DFT results

Crystal  Symmetry  Case  Theory  Remark  Result
C3H12Li2N6O7S  C2/c, monoclinic  -  r²SCAN+rVV10  -  energy above hull 2 meV/atom; cohesive energy 4.34 eV/atom; density 1.74 g/cm³
3R-Lu2CCl2  -  -  r²SCAN+rVV10  -  volume 20.0 Å³ per atom
Hg3Zr  Pm-3m, cubic  -  DFT-r2SCAN  -  interband ε2 (0.5 eV) 21; interband ε2 (0.75 eV) 23; interband ε2 (1 eV) 24; interband ε2 (1.25 eV) 26; interband ε2 (1.5 eV) 23; interband ε2 (2 eV) 24
ZrIr  P21/m  -  DFT-HSE06  -  density of states within about 0.4 eV of the Fermi level 0.317 states/eV per atom
Cu2NiTi  I4/mmm, tetragonal  -  DFT-r2SCAN  -  root-mean-square Fermi velocity 3.39 10⁵ m/s; plasma frequency along a 4.59 eV; plasma frequency along b 4.59 eV; plasma frequency along c 2.23 eV
In4Pt4Dy  P63/mmc, hexagonal  -  DFT-r2SCAN  -  interband ε2 (3 eV) 10; interband ε2 (5 eV) 8.4
InGeTe3  P-31m, trigonal  F substitutional on Te (F_Te), in the growth that favours it most  r²SCAN+rVV10 with HSE06 band edges  -  formation energy with Fermi level in mid gap 0.92 eV
PtPdGeSi  Pmn21  -  DFT-PBEsol  -  energy of formation -0.61 eV per atom
Ni2Rh7(10-10) slab  P-31m, trigonal  7.9 Å film  DFT-r2SCAN  -  surface energy 2.41 J/m²
CdCl2 (cadmium dichloride)  R-3m, rhombohedral  -  r²SCAN+rVV10  -  exfoliation energy 12.2 meV/Å²; exfoliation energy 52 meV/atom; layer ionisation energy 8.35 eV; layer electron affinity 3.67 eV; layer thickness between outermost nuclei 2.89 Å
In6Cu3TlGeSe13(2-1-13) slab  R3, rhombohedral  -  r²SCAN+rVV10  perhaps lowered by a distortion  surface energy 0.54 J/m²
ZrLa2O5  Pnma, orthorhombic  electrons as charge carriers  HSE06 + SOC  -  Seebeck coefficient at 900 K (doping 1e+18 per cm³) -752 μV/K; Seebeck coefficient at 900 K (doping 1e+19 per cm³) -554 μV/K; Seebeck coefficient at 900 K (doping 1e+20 per cm³) -356 μV/K; Seebeck coefficient at 900 K (doping 1e+21 per cm³) -157 μV/K
NiLa2Ge3  Fmmm, orthorhombic  -  DFT-r2SCAN  -  mean interband ε2 from 800 to 2500 nm 22
Tm3B5O12  Pmna, orthorhombic  N substitutional on O (N_O), site 4g at 0.25 0.34 0.25  r²SCAN with HSE06 band edges  further charges may be stable; 4f levels left out  transition level above valence band (0/-1) 2.04 eV; transition level below conduction band (0/-1) 5.13 eV
Sr2ZnIrO6  I4/m  -  DFT-r2SCAN  -  net moment 0.00 μB per atom
CmFe2AsN  Cmcm, orthorhombic  -  DFT-r2SCAN  -  field gradient Vzz (N) 0.75 ×10²¹ V/m²; field gradient's asymmetry (N) 0.15; quadrupole coupling size (N) 0.372 MHz; highest NQR line (N) 0.293 MHz
Ti5GaAs2  I4/mcm  -  DFT-r2SCAN  -  elastic constant (C11) 285 GPa; elastic constant (C12) 108 GPa; elastic constant (C13) 71.3 GPa; elastic constant (C33) 234 GPa; elastic constant (C44) 51.6 GPa; elastic constant (C66) 110 GPa
Ca2LiPSe  P4/mmm, tetragonal  -4.5% biaxial strain in the (001) plane  DFT-PBEsol  -  lowest optical phonon at the zone centre (negative if imaginary) -84.84 cm⁻¹
amorphous Si40Al38Hf22 oxide  -  -  DFT-r2SCAN  a learned potential made the glass  static dielectric constant 8.260
Bi2ZrCs2  Ibam, orthorhombic  -  DFT-HSE06  -  computed least direct gap 0.73 eV; computed band gap with spin-orbit coupling 0.55 eV; computed least direct gap with spin-orbit coupling 0.63 eV
SnNiCoMg  F-43m, cubic  -  DFT-r2SCAN  -  site moments (Mg) -0.03 μB; site moments (Co) 1.38 μB; site moments (Ni) 0.28 μB
amorphous Sn57In20Si14Zn9 oxide  -  -  r²SCAN+rVV10  a learned potential made the glass  Cahill-Pohl minimum thermal conductivity at 300 K 0.93 W/(m K); Cahill-Pohl minimum thermal conductivity at high temperature 1.0 W/(m K); longitudinal speed of sound 5.06 km/s; transverse speed of sound 2.59 km/s
C6H7BrO3  P212121, orthorhombic  missing H atom (v_H)  DD-RSH-CAM  further charges may be stable  transition level above valence band (+1/0) 1.05 eV; transition level below conduction band (+1/0) 6.25 eV; transition level above valence band (0/-1) 4.64 eV; transition level below conduction band (0/-1) 2.66 eV
Zn3CaRb2F12  R-3m, rhombohedral  -  DFT-r2SCAN  -  states at the Fermi level 0.26 per eV per atom
CoAl6Si2  P-62m  (11-20) surface, ending in Al over 2 Al and, on the other side, ending in Al over 2 Al and CoSi2  DFT-r2SCAN  -  mean surface energy 1.24 J/m²; mean tensile surface stress averaged over directions 1.0 N/m
K3AcPu2Te6  C2/m  -  r²SCAN+rVV10  -  sizes of spin moments (with spin-orbit coupling, Pu) 4.80 μB
MoW3La4O14  C2/m, monoclinic  -  r²SCAN+U  -  largest atomic moment 1.83 μB; magnetisation 0.31 T; lead of parallel spins over the best other order 11 meV per magnetic atom
NiB2O4 (nickel(II) metaborate)  C2/c, monoclinic  -  DFT-r2SCAN  -  energy of formation -2.17 eV per atom
Co2Mg3Nd4  P2/m, monoclinic  -  DFT-r2SCAN  -  plasma frequency 1.96 eV; rms Fermi velocity 2.16 ×10⁵ m/s; resistivity times mean free path 30.3 ×10⁻¹⁶ Ω m²; lowest plasma frequency 1.76 eV; highest plasma frequency 2.10 eV; resistivity times mean free path along best axis 27.8 ×10⁻¹⁶ Ω m²
LiInSe2 (lithium selenoindate)  P-4m2, tetragonal  -  DFT-r2SCAN  -  energy of formation -1.05 eV per atom
a-InGaZnO4  -  Fe substitutional on In (Fe_In), mean over sites  DFT-HSE06  this method failed its lab check; a learned potential made the glass  effective correlation energy U (charge 0) 2.30 eV
Mg4CdS5  I-4m2  -  DFT-r2SCAN  -  elastic constant (C11) 94.2 GPa; elastic constant (C12) 33.7 GPa; elastic constant (C13) 52.7 GPa; elastic constant (C33) 73.5 GPa; elastic constant (C44) 30.3 GPa; elastic constant (C66) 11.4 GPa